a-Ga0.5La0.5O1.09N0.27 on a 4H-SiC substrate by dielectric-dependent PBE0 (remark: a learned potential made the glass) → computed band-gap energy of the gate insulator 4.217 eV
AgZn3F8 (Cm) by r2SCAN meta-GGA (remark: has imaginary modes) → most negative phonon frequency -32 cm-1, maximum phonon wavenumber 552 cm-1, frequency of the highest longitudinal optical (LO) mode at the Γ point 542 cm-1
Sn3Te2Se (Immm) by r2SCAN+rVV10 → band center ε_5p − E_F of occupied Te states -3.35 eV, Se 4p orbital occupancy per atom 4.5, band center ε_4p − E_F of occupied Se states -3.57 eV
BiAlAsO6 (P-31c), p-type carriers by r2SCAN + SOC (remark: The undoped crystal's own electrons and holes change the coefficient by 10 μV/K or more up to 10²¹ per cm³ at 300 K, up to 10²¹ at 600 K and up to 10²¹ at 900 K, and the second set's often at heavier doping and lower temperature too. Those values hang on the overlap, and on giving electrons and holes the same relaxation time. r2SCAN can close a real gap. HSE06 gives these bands no gap) → highest power factor normalised by the relaxation time at 300 K 9.1 ×10¹⁰ W/(m K² s), highest power factor normalised by the relaxation time at 600 K 5.7 ×10¹⁰ W/(m K² s), highest power factor normalised by the relaxation time at 900 K 3.8 ×10¹⁰ W/(m K² s)
SrMgPd2Si2 (P-3m1) by r2SCAN meta-GGA → mean net atomic charge of Sr from Bader analysis 1.42 e, mean net atomic charge of Mg from Bader analysis 1.62 e, mean net atomic charge of Pd from Bader analysis -1.23 e, mean net atomic charge of Si from Bader analysis -0.29 e
Ta4NiRh (I422) by r2SCAN meta-GGA → average volume per atom 16.2 A^3/atom
Fe5Si (P-3m1), -1% (0001) biaxial strain by DFT (PBEsol) → average volume per atom 10.6 A^3/atom
CuSe2(010)/InP(110) by r2SCAN+rVV10 → minimum atom–atom distance between film and substrate 2.25 Å, interface dipole potential 0.35 eV
BaSnWO6 (P312) by DFT (PBEsol) (remark: without LO-TO splitting) → highest phonon wavenumber at q = 0 (without LO–TO splitting) 763 cm-1
Sc3Zn2In4 (C2/m) by r2SCAN meta-GGA → plasma energy ħω_p 4.01 eV, RMS Fermi velocity 5.19 ×10⁵ m/s, electrical resistivity times electron MFP 16.8 ×10⁻¹⁶ Ω m², lowest plasma frequency ω_p 3.71 eV, maximum plasma frequency 4.42 eV, product of resistivity and electron mean free path along the most favourable axis 14.5 ×10⁻¹⁶ Ω m²
SrMgSn2Se4 (Imma), Imma chemical order, 62% hetero-pairs by PET-OMAD-S (machine-learned potential) → G_VRH 25.55 GPa, E_VRH 65.99 GPa, maximum phonon frequency at Γ (simulation cell) 198.9 cm-1, configurational energy (P2/m ordering taken as zero) -26.12 meV per atom, ν_H 0.291, polycrystalline longitudinal sound velocity 4.036 km s⁻¹
RhTaO4 (Cmmm) by r2SCAN meta-GGA → product of resistivity and electron mean free path along the least favourable axis 750 ×10⁻¹⁶ Ω m²